First-principles data

- Na3Sb3O6(AsO4)2 [P21/c]: r²SCAN electron effective mass along the b axis 0.35 mₑ, electron effective mass in a direction tilted 3 degrees from the c axis 0.36 mₑ, electron mass in a direction 3° away from the perpendicular to the b–c plane 0.37 mₑ
- AmAl$_{2}$S$_{4}$ [Cccm]: r²SCAN electron effective mass along a 0.47 mₑ, electron effective mass along the b axis 0.48 mₑ, electron effective mass along the c axis 1.3 mₑ
- MgCuF$_{5}$ [P2$_{1}$/c]: r²SCAN electron effective mass in a direction tilted 3 degrees from the c axis 3.0 mₑ, electron mass in a direction 3° away from the perpendicular to the b–c plane 45 mₑ
- Mg2PBr [R-3m]: r²SCAN in-plane (ab) electron effective mass 0.36 mₑ, electron effective mass along the c axis 0.31 mₑ
- STGS [P321]: r²SCAN in-plane (ab) electron effective mass 1.1 mₑ, electron effective mass along the c axis 0.41 mₑ
- platinum monobromide [R-3m]: r2SCAN+rVV10 in-plane (ab) electron effective mass 0.61 mₑ, electron effective mass along the c axis 0.74 mₑ
- C$_{8}$H$_{14}$ClNO [P2$_{1}$]: r2SCAN+rVV10 electron effective mass along a 2.1 mₑ, electron effective mass along the b axis 2.8 mₑ
- Ag$_{2}$TmDySe$_{4}$ [Cmm2]: r²SCAN electron effective mass along a 0.40 mₑ, electron effective mass along the c axis 0.47 mₑ, electron effective mass along the b axis 0.59 mₑ